Calculated properties

Ba2Ni3S5 in Cmmm by DFT-HSE06 (remark: another spin order may be lower) => net moment 3.14 μB/formula unit
RbI in I4/mmm by DFT-PBE => net moment 0.00 μB/formula unit
Ta2GaC MAX phase in P63/mmc by DFT-PBEsol => net moment 0.00 μB/formula unit
Fe₂WCSn in P4/mmm, tetragonal by r2SCAN+SOC (remark: another spin order may be lower) => net moment 3.96 μB/formula unit
KYNi₆O₈ in R3̄, rhombohedral by DFT-r2SCAN => net moment 0.05 μB/formula unit
Ba₃Hf₂GeO₉ in P6₃/mmc, hexagonal by r2SCANh => net moment 0.00 μB/formula unit
Ta₃Cr₃N in Fd3̄m, cubic by DFT-r2SCAN => net moment 0.75 μB/formula unit
Mo₃BC in Cmcm, orthorhombic by DFT-r2SCAN => net moment 0.00 μB/formula unit
Pt₂CdSb in Pbcm, orthorhombic by r2SCAN+rVV10 => net moment 0.00 μB/formula unit
K₂MgZrMo₄O₁₆ in C2/m, monoclinic by r2SCAN+rVV10 => net moment 0.00 μB/formula unit
YMn₂Ni₃ in P6/mmm, hexagonal by DFT-PBE (remark: another spin order may be lower) => net moment 8.08 μB/formula unit
Co₃NiMn₄ in Im3̄m, cubic by DFT-PBEsol => net moment 16.81 μB/formula unit
NaEuPS₄ in P2₁/m, monoclinic by DFT-r2SCAN => net moment 7.0 μB/formula unit
CoSnF₆ in R3̄, rhombohedral by N12-SX (remark: other calculations of this phase find no net moment) => net moment 3.00 μB/formula unit
Mn₁₄Ni₈Si₇ in Fm3̄m, cubic by r2SCAN+rVV10 (remark: the magnetic order is undecided) => net moment 49.78 μB/formula unit
FeIr2Ni in P-6m2 by DFT-PBEsol (remark: another spin order may be lower) => net moment 1.44 μB/formula unit
Ag₈Mg₃PdGa₄F₂₈ in P1, triclinic by DFT-r2SCAN (remark: the magnetic order is undecided) => net moment 2.00 μB/formula unit
Ba₂NbSbO₆ in R3, rhombohedral by DFT-r2SCAN => net moment 0.00 μB/formula unit
TiTaO₄I in Pmm2, orthorhombic by r2SCAN+rVV10 => net moment 0.00 μB/formula unit
Ra₂MgPdH₆ in Fm3̄m, cubic by DFT-r2SCAN => net moment 0.00 μB/formula unit
CoIrCuZn in F4̄3m, cubic by v2-sregTM (remark: doubtful: the run may have ended in a false, metastable or unconverged electronic or spin state; another spin order may be lower) => net moment 2.36 μB/formula unit
Co₃V₄Sn₄ in P3m1, trigonal by DFT-PBEsol (remark: doubtful; another spin order may be lower) => net moment 1.75 μB/formula unit
WCoSi in Ama2, orthorhombic by DFT-r2SCAN (remark: the magnetic order is undecided) => net moment 0.16 μB/formula unit
LiFeAs in P4/nmm, tetragonal by DFT-PBE => net moment 0.00 μB/formula unit
Na₃AgC₄ in C2/m, monoclinic by DFT-r2SCAN => net moment 0.00 μB/formula unit
Sr₄AuN₂Cl in P2/m, monoclinic by DFT-r2SCAN => net moment 0.00 μB/formula unit
Zr₆ON₅ in C2/m, monoclinic by DFT-r2SCAN => net moment 0.00 μB/formula unit
NbW3 in Fm-3m by DFT-r2SCAN => net moment 0.00 μB/formula unit
Y₂GeSe in R3̄m, rhombohedral by DFT-r2SCAN => net moment 0.00 μB/formula unit
AgAuSc₂O₄ in R3̄m, rhombohedral by DFT-HSE06 => net moment 0.00 μB/formula unit
MnFeCo₂ in P4/mmm, tetragonal by DFT-r2SCAN => net moment 9.23 μB/formula unit
PdTl₂ in I4/mcm, tetragonal by DFT-r2SCAN => net moment 0.00 μB/formula unit